First-principles data

compound  space group  theory  result
Fe<sub>2</sub>NbO<sub>24</sub>P<sub>6</sub>Ti<sub>3</sub>  P1  r²SCAN+U  shear modulus 39.9 GPa; Young's modulus 109 GPa; Poisson ratio 0.37; density 3.37 g/cm³; hydrostatic bulk modulus 135 GPa; universal anisotropy index 1.6
CaPb3Te4  Cmmm  r²SCAN+rVV10  shear modulus 26 GPa; Young's modulus 65 GPa